Compound; Symmetry; Case; Theory; Result
Na2ZnSn3; Cm; -; r2SCAN; "abs. cross section per particle volume (small sphere in water, 400–700 nm) 10 μm²/μm³; abs. cross section per particle volume (small sphere in water, 700–1350 nm) 3.9 μm²/μm³"
monoclinic BaAg2SnSe2S2; C2, #5; (10-1)-oriented surface, top layer SeS, then Ag, from the bulk band edges; HSE06; surface electron affinity 4.0 eV
tetragonal Ba2Au4GaSi3; P-4m2, #115; -; r2SCAN; density of states at the Fermi energy 0.43 per eV per atom
B2 TiRe(100) on a monoclinic LuNbO4(110) substrate; -; -; r2SCAN+rVV10; "shortest interatomic distance across the interface 2.01 Å; potential step due to the interface dipole 1.92 eV"
matlockite-type SrClF; P4/nmm, #129; -; SCAN; formation enthalpy -3.6 eV/atom
orthorhombic RbBePO4; Pna21, #33; -; r2SCAN; "electronic dielectric constant 2.45; lowest zone-center optical phonon frequency 30 cm-1; frequency of the highest optical mode at the Γ point (LO–TO splitting included) 1244 cm-1; average polar-mode frequency ⟨ω⟩ 123 cm-1"
hexagonal CePt4B; P6/mmm, #191; -; r2SCAN; "energy of cohesion 6.33 eV/atom; density 15.61 g/cm3"
monoclinic Ag3BiCd2O6; C2/m, #12; (001)-oriented surface, top layer half a layer of Ag, then 3 O; r2SCAN; E_surf 1.1 J/m^2